[r²SCAN] Ca2Mg3CdNiS7 (Pc): unit cell volume (28 atoms) = 639.2 Å³
[r²SCAN] CaHgSn (P6₃mc): cell volume V (Z = 2) = 158.0 Å³